- orthorhombic ordered Ge₀.₅Si₀.₅O₂ (Ima2, No. 46): PBE volume of the unit cell 503.1 Å³, number of atoms in the cell 24, volume per atom 20.96 Å³
- cubic PdAuCu₆ (Fm3̄m, No. 225): PBEsol cell volume V 400.2 Å³, number of atoms in the cell 32
- delta′-niobium mononitride (P6₃/mmc, No. 194): vdW-DF-cx volume of the unit cell 42.34 Å³, number of formula units Z 2
- orthorhombic YSn (Cmcm, No. 63): r2SCAN unit cell volume (8 atoms) 220.3 Å³
- alpha′-NaV₂O₅: r2SCANh cell volume 192.8 Å³, number of formula units Z 2
- trigonal ordered In₀.₅Ga₀.₅N (P3m1, No. 156): PET-OMat-S+D3(BJ) (machine-learned potential) volume of the unit cell (4 atoms) 54.42 Å³
- Ni7Cu2 (P-3m1): r2SCAN unit cell volume (9 atoms) 96.30 Å³, volume per atom 10.70 Å³
- Ti2N (R-3m): PET-OMAD-S (machine-learned potential) volume of the unit cell (hexagonal axes) 109.1 Å³, number of atoms in the cell 9
- monoclinic NbTe₃ (P2₁/m, No. 11): rev-vdW-DF2 unit cell volume 217.8 Å³, number of formula units Z 2
- CuAu-ordered InGaP2 (P-4m2): LDA volume of the conventional unit cell 88.82 Å³, number of formula units Z 1
- HgInTeI (P3m1): r2SCAN+D3(BJ) unit cell volume 147.1 Å³, number of atoms in the cell 4, volume per atom 36.77 Å³
- elpasolite dipotassium sodium hexafluoroaluminate: PBEsol unit cell volume 535.6 Å³, number of formula units Z 4
- tetragonal ordered Mg₀.₂₅Hg₀.₅Zn₀.₂₅Te (P4̄m2, No. 115): HSE06 unit-cell volume (8 atoms) 266.1 Å³, volume per atom 33.27 Å³
- orthorhombic YInSnCl₆ (Pna2₁, No. 33): r2SCAN unit cell volume (Z = 4) 1170 Å³
- trigonal Mg₂B (P3̄m1, No. 164): PBEsol unit-cell volume 94.45 Å³, number of formula units Z 2, volume per atom 15.74 Å³
- tetragonal BeCdGe₂As₄ (I4̄, No. 82): r2SCAN+rVV10 cell volume (16 atoms) 354.9 Å³
- monoclinic LaTi₃O₆ (P2₁/c, No. 14): r2SCAN+U unit cell volume (80 atoms) 969.6 Å³
- cubic ScMgRh₂ (Fm3̄m, No. 225): r2SCAN cell volume V (16 atoms) 249.6 Å³
- rhombohedral Cs₂FCl (R3̄m, No. 166): SevenNet-0 (machine-learned potential) volume of the unit cell (hexagonal axes, Z = 3) 426.7 Å³
- ZnV2O4 (I41/amd): MACE-MPA-0 (machine-learned potential) cell volume (28 atoms) 314.5 Å³, volume per atom 11.23 Å³
- orthorhombic Co₂Sn₂Ge (Pmma, No. 51): r2SCAN cell volume (Z = 2) 182.8 Å³, volume per atom 18.28 Å³
- tetragonal Ba₂ZrSnO₆ (P4/mmm, No. 123): LAK unit cell volume 148.0 Å³, number of atoms in the cell 10, volume per atom 14.80 Å³
- rhombohedral PbS (lead(II) sulfide) (R3m, No. 160): PET-MAD-S 1.6 (machine-learned potential) unit cell volume (hexagonal axes, Z = 9) 571.2 Å³
- orthorhombic BaLaAg₁₀ (Pmmm, No. 47): PBEsol unit-cell volume (12 atoms) 260.7 Å³, volume per atom 21.73 Å³
- LaPd3S4 (Pm-3n): r2SCAN conventional cell volume (16 atoms) 309.9 Å³, volume per atom 19.37 Å³
- rhombohedral ordered Hg₀.₄Zn₀.₆Se₀.₂Te₀.₈ (R3m, No. 160): PBEsol volume of the unit cell (hexagonal axes, 30 atoms) 881.3 Å³
- MnAsO4 (Cmmm): r2SCAN+U cell volume V (Z = 2) 121.3 Å³, volume per atom 10.11 Å³
- trigonal AlB₂N₃ (P3m1, No. 156): LDA unit-cell volume (6 atoms) 43.04 Å³
- monoclinic Sr₂NbMoO₆ (P2₁/c, No. 14): HSE06 unit cell volume 258.0 Å³, number of formula units Z 2, volume per atom 12.90 Å³
- monoclinic InAl₄N₅ (C2/m, No. 12): PBEsol volume of the conventional unit cell 182.6 Å³, number of formula units Z 2, volume per atom 9.130 Å³
- orthorhombic TaNi₂Os (Pmmn, No. 59): r2SCAN unit-cell volume (8 atoms) 104.3 Å³
- orthorhombic Pb₃O₂(TeO₃) (Cmc2₁, No. 36): r2SCAN+rVV10 unit cell volume (36 atoms) 676.4 Å³